Computed values

Formula  Symmetry  Theory  Volume of the conventional unit cell [Å³]  Number of atoms in the cell
ScGeAsS<sub>2</sub>  Pmn2<sub>1</sub>  r2SCAN  223.0  10